compound & symmetry & functional & bulk modulus [GPa] \\
\hline
Ca$_{3}$MoN$_{4}$ & Pmn2$_{1}$, #31 & DFT (r2SCAN) & 88 \\